DFT results

BaRhZnIn2 (P4/mmm, No. 123)
functional: DFT (r2SCAN)
abs(CQ) for In: 545 MHz
highest In NQR frequency: 90.8 MHz